First-principles data

Within r2SCAN+rVV10, Sc2In3PuTe6 (#12) is found to have a density-of-states mass of conduction electrons of 5.7 m_0, an effective DOS Nc (T = 300 K) of 3.4e+20 per cm³, a gap to the next-higher conduction band in the same spin channel of 0.00 eV, an effective mass of a hole (m*h) of 1.1 m_0, a mdh* of 2.0 m_0 and a valence-band effective DOS at room temperature of 7.2e+19 per cm³.
amorphous Si64N36 at 2.550 g/cm³ was studied in r2SCAN+rVV10 (remark: a learned potential made the glass), where its minimum thermal conductivity at room temperature (Cahill-Pohl model) equals 1.3 W m-1 K-1, its high-temperature minimum thermal conductivity (Cahill model) equals 1.7 W m-1 K-1, its vL equals 8.60 km/s and its shear wave velocity equals 5.06 km/s.
AgPbFeF6 (#102) was studied in r2SCAN+U, where its mh* (ab plane) equals 5.7 m_0.
Rb4Pu3O10 (#14) was studied in r2SCAN+U, where its average Bader volume of Rb equals 24.2 Å3, its average Bader volume of Pu equals 14.7 Å3 and its average Bader volume of O equals 15.2 Å3.
Fe2BP3O12 (#176) was studied in vdW-DF2, where its Fe spin moment equals 3.76 Bohr magnetons.
Mn3Am2Sb4S12 (#12) was studied in r2SCAN meta-GGA, where its number of 3d electrons per manganese atom in filled states equals 5.3, its DOS-weighted average of E − EF over occupied Mn 3d states equals -3.18 eV, its number of 6d electrons per americium atom in filled states equals 1.8, its number of 5f electrons per americium atom in filled states equals 6.5, its DOS-weighted average of E − EF over occupied Am 5f states equals -0.55 eV and its number of 5s electrons per antimony atom in filled states equals 1.9.
Rb6PaO6 (#148) was studied in r2SCAN meta-GGA, where its theoretical band gap of the insulating spin channel equals 2.77 eV.
TiMo4S8Se2 (#8) was studied in rVV10, where its ΔEf equals -0.94 eV atom⁻¹.
NiRhAl2 (#123) was studied in r2SCAN meta-GGA, where its Im ε_inter at ħω = 0.5 eV equals 48, its Im ε_inter at ħω = 0.75 eV equals 22, its Im ε_inter at ħω = 1 eV equals 12, its Im ε_inter at ħω = 1.25 eV equals 13, its Im ε_inter at ħω = 1.5 eV equals 9.7 and its Im ε_inter at ħω = 2 eV equals 7.8.
La8RuAl2 (#12) was studied in r2SCAN meta-GGA, where its electric field gradient (EFG) Vzz at ruthenium nuclei equals 10.6 ×10²¹ V/m², its (Vxx − Vyy)/Vzz at the Ru site equals 0.16, its Ru NQCC (absolute value) equals 118 MHz, its highest ν_NQR(Ru) equals 35.3 MHz, its electric field gradient (EFG) Vzz at aluminum nuclei equals -1.20 ×10²¹ V/m² and its (Vxx − Vyy)/Vzz at the Al site equals 0.74.
YZnGa (#44) was studied in r2SCAN meta-GGA, where its reflectivity at 450 nm equals 41 %, its reflectivity at 550 nm equals 41 %, its reflectivity at 633 nm equals 53 % and its reflectivity at 650 nm equals 56 %.
Within r2SCAN and r2SCAN+rVV10, vacancy-ordered double perovskite Rb2TeCl6 is found to have a highest polar LO phonon frequency of 302 1/cm.